## KClF6 (space group R-3m, rhombohedral)
SevenNet-0 (machine-learned potential) results
unit cell volume (hexagonal axes, 24 atoms): 402.4 Å³
volume per atom: 16.77 Å³

## Pb5SSe3Te (space group Cm, monoclinic)
PBEsol results
cell volume V: 575.5 Å³
number of formula units Z: 2

## NbW6Al (space group C2/m)
HSE06 results
cell volume (Z = 2): 254.2 Å³

## W3ReMn8 (space group P3m1, trigonal)
SCAN results
conventional cell volume (Z = 1): 141.3 Å³

## hexaboron monoxide (B6O) (space group R-3m, rhombohedral)
SCAN results
cell volume (hexagonal axes): 304.9 Å³
number of atoms in the cell: 42
volume per atom: 7.260 Å³

## In3AlPNSb2 (space group Pm, monoclinic)
HSE06 results
conventional cell volume (8 atoms): 198.7 Å³
volume per atom: 24.83 Å³

## cubic perovskite calcium ferrate(IV)
MACE-MPA-0 (machine-learned potential) results
unit cell volume (5 atoms): 57.64 Å³
volume per atom: 11.53 Å³

## Ca2Y2HfCO2N2 (space group I4/mmm)
r2SCAN results
unit cell volume (Z = 2): 278.0 Å³